Simulation summary

Within r2SCAN+rVV10, Ag₂HgSiTe₄ in I4̄2m is found to have an Ag-projected mean phonon frequency of 82 1/cm, a Hg-projected mean phonon frequency of 54 1/cm, a Si-projected mean phonon frequency of 306 1/cm and a Te-projected mean phonon frequency of 109 1/cm.

Within r2SCAN, K₅Li₂EuF₁₀ in Pnma is found to have a K-projected mean phonon frequency of 138 1/cm, a Li-projected mean phonon frequency of 495 1/cm, a Eu-projected mean phonon frequency of 140 1/cm and a F-projected mean phonon frequency of 234 1/cm.

Within r2SCAN+U+rVV10, InSnVF₆ in P1 is found to have an In-projected mean phonon frequency of 69 1/cm, a Sn-projected mean phonon frequency of 109 1/cm, a V-projected mean phonon frequency of 312 1/cm and a F-projected mean phonon frequency of 262 1/cm.

gamma′-vanadium pentoxide was studied in r2SCAN, where its V-projected mean phonon frequency equals 373 1/cm and its O-projected mean phonon frequency equals 429 1/cm.

Ca₄OCl₆ in P6₃mc was studied in r2SCAN, where its Ca-projected mean phonon frequency equals 175 1/cm, its O-projected mean phonon frequency equals 386 1/cm and its Cl-projected mean phonon frequency equals 157 1/cm.

calcium triflate (CaC₂S₂O₆F₆) in R3̄ was studied in r2SCAN+rVV10, where its Ca-projected mean phonon frequency equals 224 1/cm, its C-projected mean phonon frequency equals 968 1/cm, its S-projected mean phonon frequency equals 674 1/cm, its O-projected mean phonon frequency equals 497 1/cm and its F-projected mean phonon frequency equals 373 1/cm.

Within r2SCAN, double perovskite Ba₂InSbO₆ is found to have a Ba-projected mean phonon frequency of 108 1/cm, an In-projected mean phonon frequency of 185 1/cm, a Sb-projected mean phonon frequency of 247 1/cm and an O-projected mean phonon frequency of 377 1/cm.

lanthanum tantalate (LaTaO₄) in P2/c was studied in r2SCAN, where its La-projected mean phonon frequency equals 143 1/cm, its Ta-projected mean phonon frequency equals 183 1/cm and its O-projected mean phonon frequency equals 431 1/cm.

NbNiSi in Pnma was studied in r2SCAN, where its Nb-projected mean phonon frequency equals 188 1/cm, its Ni-projected mean phonon frequency equals 204 1/cm and its Si-projected mean phonon frequency equals 358 1/cm.

Within r2SCAN+U, CaVP₄O₁₂ in C2/c is found to have a Ca-projected mean phonon frequency of 228 1/cm, a V-projected mean phonon frequency of 256 1/cm, a P-projected mean phonon frequency of 642 1/cm and an O-projected mean phonon frequency of 528 1/cm.

Within r2SCAN, half-Heusler LiGaSi is found to have a Li-projected mean phonon frequency of 321 1/cm, a Ga-projected mean phonon frequency of 164 1/cm and a Si-projected mean phonon frequency of 282 1/cm.

AsP in R3̄m was studied in r2SCAN+rVV10, where its As-projected mean phonon frequency equals 159 1/cm and its P-projected mean phonon frequency equals 268 1/cm.